{"compound": "sodium tin vanadium bromide NaSn2VBr8", "space_group": "P2/m", "method": "r²SCAN+U+rVV10", "mean Bader basin volume (Na) [Å³]": 9.5, "mean Bader basin volume (Sn) [Å³]": 23.5, "mean Bader basin volume (V) [Å³]": 10.5, "mean Bader basin volume (Br) [Å³]": 37.3}
{"compound": "Zr2Mn3Fe", "space_group": "C2", "method": "r²SCAN", "mean Bader basin volume (Zr) [Å³]": 15.5, "mean Bader basin volume (Mn) [Å³]": 15.9, "mean Bader basin volume (Fe) [Å³]": 16.6}
{"compound": "potassium neptunium telluride KNpTe2", "space_group": "R-3m", "method": "r²SCAN+rVV10", "mean Bader basin volume (K) [Å³]": 22.4, "mean Bader basin volume (Np) [Å³]": 24.1, "mean Bader basin volume (Te) [Å³]": 50.4}
{"compound": "lanthanum platinum silicide LaPtSi2", "space_group": "Cmcm", "method": "r²SCAN", "mean Bader basin volume (La) [Å³]": 21.1, "mean Bader basin volume (Pt) [Å³]": 24.3, "mean Bader basin volume (Si) [Å³]": 16.7}
{"compound": "intermetallic Zr2Ni2Bi", "space_group": "P4/mbm", "method": "r²SCAN", "mean Bader basin volume (Zr) [Å³]": 14.8, "mean Bader basin volume (Ni) [Å³]": 16.8, "mean Bader basin volume (Bi) [Å³]": 26.2}
{"compound": "intermetallic Sc3Mg2Pt3", "space_group": "P63/mcm", "method": "r²SCAN", "mean Bader basin volume (Sc) [Å³]": 12.0, "mean Bader basin volume (Mg) [Å³]": 5.8, "mean Bader basin volume (Pt) [Å³]": 34.5}
{"compound": "Ca7H12At2", "space_group": "P-6", "method": "r²SCAN", "mean Bader basin volume (Ca) [Å³]": 13.8, "mean Bader basin volume (H) [Å³]": 11.9, "mean Bader basin volume (At) [Å³]": 39.2}
{"compound": "ScFeSi", "space_group": "Pnma", "method": "r²SCAN", "mean Bader basin volume (Sc) [Å³]": 10.8, "mean Bader basin volume (Fe) [Å³]": 14.8, "mean Bader basin volume (Si) [Å³]": 20.5}
{"compound": "FrSrAt3", "space_group": "Cmcm", "method": "r²SCAN+rVV10", "mean Bader basin volume (Fr) [Å³]": 45.8, "mean Bader basin volume (Sr) [Å³]": 21.2, "mean Bader basin volume (At) [Å³]": 62.2}
{"compound": "intermetallic YScIn", "space_group": "P63/mmc", "method": "r²SCAN", "mean Bader basin volume (Y) [Å³]": 19.7, "mean Bader basin volume (Sc) [Å³]": 15.3, "mean Bader basin volume (In) [Å³]": 42.2}
{"compound": "intermetallic MgTi2Pd9", "space_group": "P4/mmm", "method": "r²SCAN", "mean Bader basin volume (Mg) [Å³]": 5.5, "mean Bader basin volume (Ti) [Å³]": 9.5, "mean Bader basin volume (Pd) [Å³]": 17.2}
{"compound": "Ag2ICl2", "space_group": "Immm", "method": "r²SCAN+rVV10", "mean Bader basin volume (Ag) [Å³]": 18.1, "mean Bader basin volume (I) [Å³]": 37.8, "mean Bader basin volume (Cl) [Å³]": 27.7}
{"compound": "C2H7NaO4S2", "space_group": "Pna21", "method": "r²SCAN+rVV10", "mean Bader basin volume (Na) [Å³]": 8.1, "mean Bader basin volume (H) [Å³]": 5.6, "mean Bader basin volume (C) [Å³]": 8.9, "mean Bader basin volume (O) [Å³]": 17.9, "mean Bader basin volume (S) [Å³]": 17.5}
{"compound": "titanium iron silicide Ti2Fe3Si", "space_group": "P63/mmc", "method": "r²SCAN", "mean Bader basin volume (Ti) [Å³]": 10.4, "mean Bader basin volume (Fe) [Å³]": 13.7, "mean Bader basin volume (Si) [Å³]": 15.7}
{"compound": "barium gadolinium bismuth oxide Ba2GdBiO6", "space_group": "C2/m", "method": "r²SCAN", "mean Bader basin volume (Ba) [Å³]": 23.7, "mean Bader basin volume (Gd) [Å³]": 13.9, "mean Bader basin volume (Bi) [Å³]": 12.2, "mean Bader basin volume (O) [Å³]": 14.7}
{"compound": "intermetallic CaNiRh2Ga4", "space_group": "R-3m", "method": "r²SCAN", "mean Bader basin volume (Ca) [Å³]": 14.8, "mean Bader basin volume (Ni) [Å³]": 11.8, "mean Bader basin volume (Rh) [Å³]": 20.5, "mean Bader basin volume (Ga) [Å³]": 16.2}